CuO₈Ta₃ (space group P6̄2m, no. 189) by r²SCANh, of the electrons alone, at long wavelengths → birefringence 0.212, refractive index 2.416
CsI₂ (space group C2/m, no. 12), (100)-plane biaxial strain: -2% by r2SCAN → volume 54.3 Å³ per atom
Pm3̄m ScRh₃(111) grown on C2/c CaGa₄O₇(100) by r²SCAN+rVV10 (remark: this method failed a lab check: work of separation) → work of separation 2.66 J/m²
BaFeIrP₂ (space group I4/mmm, no. 139), randomly substituted solid solution by r2SCAN → mean nearest neighbour distances (Fe–P) 2.26 Å, mean nearest neighbour distances (Ir–P) 2.33 Å
CuKS₃Zr (space group Cmcm, no. 63), n-type carriers by r²SCAN+SOC (remark: The undoped crystal's own electrons and holes change the coefficient by 10 μV/K or more up to 10¹⁹ per cm³ at 900 K, and the second set's often at heavier doping and lower temperature too. Those values hang on the gap, and on giving electrons and holes the same relaxation time. r2SCAN usually makes a gap too narrow. HSE06 gives these bands a gap of 1.49 eV) → Seebeck coefficient at 300 K (doping 1e+18 per cm³) -635 μV/K, Seebeck coefficient at 300 K (doping 1e+19 per cm³) -437 μV/K, Seebeck coefficient at 300 K (doping 1e+20 per cm³) -243 μV/K, Seebeck coefficient at 300 K (doping 1e+21 per cm³) -72 μV/K
AlCo₂Fe (space group Fm3̄m, no. 225) by r2SCAN → reflectance (450 nm) 54 %, reflectance (550 nm) 70 %, reflectance (633 nm) 60 %, reflectance (650 nm) 58 %
BaPt₃Si (space group P4mm, no. 99) by r2SCAN → states at the Fermi level 0.19 per eV per atom
InPd₃ (space group Pmm2, no. 25), fixed Pd₃Ag cell by r2SCAN → density of states within about 0.2 eV of the Fermi level 0.516 states/eV per atom, mean Fermi velocity 5.060 10⁵ m/s
F₆SnZr (space group P2/c, no. 13), vacancy on the F sublattice (V_F), Wyckoff position 4g (0.11, 0.2, 0.03) by r²SCAN+rVV10 with HSE06 band edges (remark: further charges may be stable) → transition level above valence band (+1/0) 3.49 eV, transition level below conduction band (+1/0) 1.54 eV
Ta5Mo (space group C2/m) by r2SCAN → states at Fermi level with spin-orbit coupling 1.07 per eV per atom
CoH₆NaZn (space group P312, no. 149) by r²SCAN shifted to the HSE06 gap → refractive index at 589 nm (across c) 2.04, refractive index at 589 nm (along c) 1.79
Al₆PtSr (space group P4/mmm, no. 123) by LDA → volume 19.3 Å³ per atom
Br₂Se₂Zr (space group C2/m, no. 12), (001)-plane biaxial strain: -1.2% by rVV10 → lowest optical phonon at the zone centre (negative if imaginary) 53.43 cm⁻¹
AgAu₂F₈K (space group I4̄, no. 82) by r2SCAN → electron density of states mass 8.5 m_e, effective density of conduction states at 300 K 6.2e+20 per cm³, distance to the next conduction band 0.71 eV, hole mass 4.6 m_e, hole density of states mass 14 m_e, effective density of valence states at 300 K 1.3e+21 per cm³
Au₂BaGeS₄ (space group C222₁, no. 20), (001) slab, terminated by half a layer of Ba over S, from the bulk band edges by r2SCAN → surface ionization energy 3.85 eV
Nb₂O₃ (space group C2/c, no. 15) by r²SCAN+SOC (remark: The undoped crystal's own electrons and holes change the coefficient by 10 μV/K or more up to 10²¹ per cm³ at 300 K, up to 10²¹ at 600 K and up to 10²¹ at 900 K, and the second set's often at heavier doping and lower temperature too. Those values, of which some even have their sign reversed, hang on the overlap, and on giving electrons and holes the same relaxation time. r2SCAN can close a real gap. HSE06 gives these bands no gap) → undoped conductivity over relaxation time (300 K) 75 ×10¹⁸ per Ω m s, undoped conductivity over relaxation time (600 K) 75 ×10¹⁸ per Ω m s, undoped conductivity over relaxation time (900 K) 76 ×10¹⁸ per Ω m s
IrNTe (space group P21/c) by mBEEF → formation energy 0.34 eV per atom
O₆PdPtSr (space group P312, no. 149) by r2SCAN → sizes of spin moments (with spin-orbit coupling, Pt) 0.41 μB, sizes of spin moments (with spin-orbit coupling, O) 0.16 μB
Ag₂S₅Sb₂ (space group P1̄, no. 2) by r2SCAN → energy above hull 100 meV/atom, cohesive energy 2.98 eV/atom, density 4.64 g/cm³, formation energy with spin-orbit coupling -0.128 eV/atom
F₅H₂Hg (space group P1, no. 1) by r²SCAN+rVV10 → electron density of states mass 24 m_e, effective density of conduction states at 300 K 3e+21 per cm³, distance to the next conduction band of its spin 3.45 eV, hole density of states mass 27 m_e, effective density of valence states at 300 K 3.4e+21 per cm³, distance to the next valence band of its spin 0.59 eV
B₂BaGa₂O₇ (space group Cmcm, no. 63) by PBEsol → electron effective mass 0.42 electron masses
PRu₂SiSr (space group I4mm, no. 107), Ru-site Co (Co_Ru), 1 in every 10 substituted by vdW-DF2 (remark: doubtful: it includes the strain energy of another functional's geometry) → substitution energy 0.28 eV
Hf5ZrGa3N3 (space group Cm) by PET-OMAD-S (machine-learned potential) → shear modulus (Hill average) 81.46 GPa, Young's modulus (Hill average) 206.2 GPa, highest zone-centre vibration of the computed cell 535.6 cm⁻¹, energy of mixing from Hf2GaN and Zr2GaN in the R3m structure 0.607 meV/atom, Poisson's ratio (Hill average) 0.266, longitudinal speed of sound in a polycrystal 4.782 km/s
Bi₃FGe₃H₂O₂Se₉Sr₃ (space group C2/m, no. 12) by r²SCAN+rVV10 → computed least direct gap 1.08 eV
Ba₆Ir₅Ni₅O₃₀Rb₄ (space group P3̄m1, no. 164), (011̄2) slab by r2SCAN → surface energy 0.72 J/m²
InSb₅Se₄Te₅, neutral Sb-on-Se antisite defect (Sb_Se) (site 1 of 4) in a sheet, 30-atom simulation cell, with respect to the elemental phases by PET-OMAD-S+D3(BJ) (machine-learned potential) → formation energy 0.88 eV
C₁₀H₁₀Br₄Cl₂N₂O₂U (space group P1̄, no. 2) by r²SCAN+rVV10 → field gradient Vzz (O) 0.24 ×10²¹ V/m², field gradient's asymmetry (O) 0.20, quadrupole coupling size (O) 0.148 MHz, highest NQR line (O) 0.044 MHz, field gradient Vzz (Cl) 35.7 ×10²¹ V/m², field gradient's asymmetry (Cl) 0.26
Pm3̄m MgPd(110) grown on P4₂/nmc ZrO₂(100) by r²SCAN+rVV10 → shortest distance across 2.00 Å, interface dipole 1.25 eV
IrZnIn2 (space group P63/mmc) by r2SCAN → mean Bader charge (Ir) -1.39 e, mean Bader charge (Zn) 0.33 e, mean Bader charge (In) 0.53 e
Ti2RhS4 (space group C2/m), (001) surface, 10.4 Å film by LDA → work function 5.13 eV
La2NiTiO6 (space group P21/c) by r²SCAN+U → distance to the next valence band of its spin 0.00 eV
Al₅AuTi₆ (space group P2/m, no. 10) by r2SCAN → log moment slope with log volume 1.58, hydrostatic bulk modulus 121 GPa